First-principles data

formula & space group & system & method & result \\
\hline
intermetallic Ti$_2$CuAl$_5$ & P4/mmm & temperature: 300 & self-consistent phonons (a learned potential corrected by PBEsol, on DFT's structure as the potential relaxed it when warm) & vibrational entropy at room temperature (SCPH, PBEsol-corrected ML potential) 188.0 J/(mol K); onset temperature of dynamic stability by SCPH using a PBEsol-corrected machine-learning potential 0.0 K \\
KCdI3 & Cmcm & temperature: 300 & self-consistent phonons (a learned potential corrected by PBEsol, on DFT's structure as the potential relaxed it when warm) & vibrational entropy at room temperature (SCPH, PBEsol-corrected ML potential) 266.5 J/(mol K); onset temperature of dynamic stability by SCPH using a PBEsol-corrected machine-learning potential 0.0 K \\
calcium aluminum silicide (CaAlSi) & I4$_1$md & temperature: 300 & self-consistent phonons (a learned potential corrected by PBEsol, on DFT's structure as the potential relaxed it when warm) & vibrational entropy at room temperature (SCPH, PBEsol-corrected ML potential) 85.2 J/(mol K); onset temperature of dynamic stability by SCPH using a PBEsol-corrected machine-learning potential 0.0 K \\
Ba3TaCuAs4 & P212121 & temperature: 300 & self-consistent phonons (a learned potential corrected by PBEsol, on DFT's structure as the potential relaxed it when warm) & vibrational entropy at room temperature (SCPH, PBEsol-corrected ML potential) 380.7 J/(mol K); onset temperature of dynamic stability by SCPH using a PBEsol-corrected machine-learning potential 0.0 K; anharmonicity score σ^A without nuclear quantum effects at room temperature from SCPH using an ML potential corrected to PBEsol 0.26 \\
potassium sodium nickel fluoride (KNaNiF$_6$) & F-43m & temperature: 300 & self-consistent phonons (a learned potential corrected by PBEsol, on DFT's structure as the potential relaxed it when warm) & vibrational entropy at room temperature (SCPH, PBEsol-corrected ML potential) 254.7 J/(mol K); onset temperature of dynamic stability by SCPH using a PBEsol-corrected machine-learning potential 310 K \\
intermetallic Pb$_2$Sn & P-3m1 & temperature: 300 & self-consistent phonons (a learned potential corrected by PBEsol, on DFT's structure as the potential relaxed it when warm) & vibrational entropy at room temperature (SCPH, PBEsol-corrected ML potential) 179.4 J/(mol K); onset temperature of dynamic stability by SCPH using a PBEsol-corrected machine-learning potential 0.0 K \\
ZrRu3C & Pm-3m & temperature: 300 & self-consistent phonons (a learned potential corrected by PBEsol, on DFT's structure as the potential relaxed it when warm) & vibrational entropy at room temperature (SCPH, PBEsol-corrected ML potential) 127.0 J/(mol K); onset temperature of dynamic stability by SCPH using a PBEsol-corrected machine-learning potential 0.0 K \\
Ba$_2$NCl & R-3m & temperature: 300 & self-consistent phonons (a learned potential corrected by PBEsol, on DFT's structure as the potential relaxed it when warm) & vibrational entropy at room temperature (SCPH, PBEsol-corrected ML potential) 158.8 J/(mol K); onset temperature of dynamic stability by SCPH using a PBEsol-corrected machine-learning potential 0.0 K \\
palladium silver hydride (Pd$_2$AgH$_2$) & I4/mmm & temperature: 300 & self-consistent phonons (a learned potential corrected by PBEsol, on DFT's structure as the potential relaxed it when warm) & vibrational entropy at room temperature (SCPH, PBEsol-corrected ML potential) 128.0 J/(mol K); onset temperature of dynamic stability by SCPH using a PBEsol-corrected machine-learning potential 0.0 K \\
calcium silver iodide (CaAgI$_3$) & R-3c & temperature: 300 & self-consistent phonons (a learned potential corrected by PBEsol, on DFT's structure as the potential relaxed it when warm) & vibrational entropy at room temperature (SCPH, PBEsol-corrected ML potential) 272.0 J/(mol K) \\
intermetallic La$_3$Lu & I4/mmm & temperature: 300 & self-consistent phonons (a learned potential corrected by PBEsol, on DFT's structure as the potential relaxed it when warm) & vibrational entropy at room temperature (SCPH, PBEsol-corrected ML potential) 219.6 J/(mol K); onset temperature of dynamic stability by SCPH using a PBEsol-corrected machine-learning potential 0.0 K \\